DFT results

## Rb3CaMn2Br9 (P-3m1)
r²SCAN+U+rVV10 results
Neel temperature: 26 K
mean field temperature: 57 K
Curie Weiss temperature: -69 K
magnon bandwidth: 5.6 meV
fastest magnon speed: 2.6 km/s
slowest magnon speed: 1.4 km/s

## HgMnSe2O8 (C2/m)
r²SCAN+U results
Neel temperature: 3.1 K
mean field temperature: 21 K
Curie Weiss temperature: -21 K
magnon bandwidth: 2.3 meV
fastest magnon speed: 1.9 km/s

## Cu7LaO12 (Im-3)
r2SCAN results
Neel temperature: 470 K
mean field temperature: 654 K
Curie Weiss temperature: -681 K
magnon bandwidth: 344 meV
fastest magnon speed: 110 km/s

## AgBi2F8 (C2/m)
r2SCAN results
Neel temperature: 11 K
mean field temperature: 15 K
Curie Weiss temperature: -13 K
magnon bandwidth: 8.5 meV
fastest magnon speed: 5.4 km/s
slowest magnon speed: 1.3 km/s

## CrV (Imma)
r2SCAN results
remark: The state that began with all its spins parallel has lost its moments, and lies 9.5 meV per spin above this order in r2SCAN, which is far less than parallel spins do in the model. So its spins don't follow the model, and none of these values can be relied on
Neel temperature: 747 K
mean field temperature: 1250 K
Curie Weiss temperature: -2350 K
magnon bandwidth: 530 meV

## V4O5F7 (P1)
r²SCAN+U results
Neel temperature: 33 K
mean field temperature: 199 K
Curie Weiss temperature: 168 K
magnon bandwidth: 215 meV
fastest magnon speed: 5.1 km/s

## Cu3Mn2O8 (P-1)
r2SCAN results
Neel temperature: 197 K
mean field temperature: 346 K
Curie Weiss temperature: -255 K
magnon bandwidth: 275 meV

## Sr3Cu2O4F2 (I4/mmm)
r2SCAN results
Neel temperature: 224 K
mean field temperature: 403 K
Curie Weiss temperature: -321 K
magnon bandwidth: 544 meV
fastest magnon speed: 160 km/s

## MoFeSbO6 (P4_2nm)
r²SCAN+U results
Neel temperature: 64 K
mean field temperature: 97 K
Curie Weiss temperature: -0.84 K
magnon bandwidth: 60 meV
fastest magnon speed: 3.8 km/s
slowest magnon speed: 3.0 km/s

## BiMnO5P (P2_1/c)
r²SCAN+U results
Neel temperature: 7.1 K
mean field temperature: 11 K
Curie Weiss temperature: -7.7 K
magnon bandwidth: 1.5 meV
fastest magnon speed: 0.76 km/s
slowest magnon speed: 0.28 km/s

## MnBiLiBr6 (P-31c)
r²SCAN+U+rVV10 results
Neel temperature: 2.3 K
mean field temperature: 3.3 K
Curie Weiss temperature: -4.0 K
magnon bandwidth: 0.38 meV
fastest magnon speed: 0.35 km/s
slowest magnon speed: 0.14 km/s

## MnMgF6 (P-31c)
r²SCAN+U results
Neel temperature: 2.0 K
mean field temperature: 2.8 K
Curie Weiss temperature: -0.28 K
magnon bandwidth: 0.59 meV
fastest magnon speed: 0.18 km/s
slowest magnon speed: 0.13 km/s

## LaSc3 (P-6m2)
r2SCAN results
Neel temperature: 144 K
mean field temperature: 209 K
Curie Weiss temperature: 74 K
magnon bandwidth: 209 meV
fastest magnon speed: 29 km/s
slowest magnon speed: 24 km/s

## K3RuBr6 (P21/c)
r²SCAN+rVV10 results
Neel temperature: 2.4 K
mean field temperature: 3.8 K
Curie Weiss temperature: -0.78 K
magnon bandwidth: 2.6 meV
fastest magnon speed: 1.5 km/s
slowest magnon speed: 0.60 km/s

## double perovskite ReCa3O6
r2SCAN results
Neel temperature: 38 K
mean field temperature: 60 K
Curie Weiss temperature: 55 K
magnon bandwidth: 49 meV
fastest magnon speed: 4.9 km/s
slowest magnon speed: 0.94 km/s

## WGaRb2F6 (Fm-3m)
r²SCAN+U results
Neel temperature: 1.1 K
mean field temperature: 1.5 K
Curie Weiss temperature: -1.0 K
magnon bandwidth: 0.27 meV

## FeCo2F6 (P4_2/mnm)
r²SCAN+U results
Neel temperature: 40 K
mean field temperature: 57 K
Curie Weiss temperature: -64 K
magnon bandwidth: 10 meV
fastest magnon speed: 3.0 km/s
slowest magnon speed: 1.8 km/s

## VCa5O6 (C2/m)
r²SCAN+U results
Neel temperature: 6.4 K
mean field temperature: 13 K
Curie Weiss temperature: -37 K
magnon bandwidth: 3.3 meV
fastest magnon speed: 1.8 km/s

## Tl2WBr6 (I4/m)
r²SCAN+U+rVV10 results
Neel temperature: 3.4 K
mean field temperature: 8.7 K
Curie Weiss temperature: -22 K
magnon bandwidth: 4.0 meV
fastest magnon speed: 3.0 km/s

## InGeMoO6 (P4_2nm)
r²SCAN+U results
Neel temperature: 18 K
mean field temperature: 24 K
Curie Weiss temperature: -23 K
magnon bandwidth: 13 meV
fastest magnon speed: 8.6 km/s
slowest magnon speed: 4.2 km/s

## barbosalite (Fe3P2O10H2)
r²SCAN+U results
Neel temperature: 138 K
mean field temperature: 239 K
Curie Weiss temperature: -115 K
magnon bandwidth: 37 meV
fastest magnon speed: 9.2 km/s
slowest magnon speed: 4.6 km/s

## InMnYSe3 (Cmcm)
r2SCAN results
Neel temperature: 101 K
mean field temperature: 240 K
Curie Weiss temperature: -326 K
magnon bandwidth: 30 meV
fastest magnon speed: 18 km/s

## CoZnON (P4/nmm)
r2SCAN results
Neel temperature: 376 K
mean field temperature: 1010 K
Curie Weiss temperature: -1430 K
magnon bandwidth: 153 meV
fastest magnon speed: 50 km/s

## MnLa2O2Se2 (P-4m2)
r2SCAN results
Neel temperature: 159 K
mean field temperature: 416 K
Curie Weiss temperature: -454 K
magnon bandwidth: 44 meV
fastest magnon speed: 18 km/s

## Co2TlKCl6 (C2/c)
r²SCAN+U+rVV10 results
Neel temperature: 6.4 K
mean field temperature: 42 K
Curie Weiss temperature: -43 K

## IrLaBa2O6 (P4_2/m)
r2SCAN results
Neel temperature: 37 K
mean field temperature: 91 K
Curie Weiss temperature: 30 K
magnon bandwidth: 38 meV
fastest magnon speed: 24 km/s

## Zr3Co2CuAl3 (P-62m)
r2SCAN results
Neel temperature: 474 K
mean field temperature: 670 K

## NiBi2GeO6 (R3)
r²SCAN+U results
Neel temperature: 5.2 K
mean field temperature: 13 K
Curie Weiss temperature: -36 K
magnon bandwidth: 6.5 meV
fastest magnon speed: 3.9 km/s
slowest magnon speed: 0.81 km/s

## WCuRa2O6 (I4/mmm)
r²SCAN+U results
Neel temperature: 41 K
mean field temperature: 87 K
Curie Weiss temperature: -87 K
magnon bandwidth: 45 meV
fastest magnon speed: 38 km/s

## Al2AgFe (P4/mmm)
r2SCAN results
remark: The state that began with all its spins parallel has lost its moments, and lies 92 meV per spin above this order in r2SCAN, which is far less than parallel spins do in the model. So its spins don't follow the model, and none of these values can be relied on
Neel temperature: 654 K
mean field temperature: 969 K
Curie Weiss temperature: -1210 K
magnon bandwidth: 424 meV

## IrSbXeF12 (Cc)
r²SCAN+rVV10 results
Neel temperature: 4.1 K
mean field temperature: 10 K
Curie Weiss temperature: -10 K
magnon bandwidth: 2.6 meV
fastest magnon speed: 1.6 km/s

## MoCs3Br6 (P2_1/c)
r²SCAN+U+rVV10 results
Neel temperature: 0.89 K
mean field temperature: 1.3 K
Curie Weiss temperature: -1.9 K
magnon bandwidth: 0.27 meV